Computed values

compound; symmetry; method; result
CdAuCuGeTe4; I-4; r2SCAN meta-GGA; unit cell volume (Z = 2) 481.1 Å³
Sc4CuAg5; Cmmm; DFT (PBEsol); unit cell volume (20 atoms) 361.6 Å³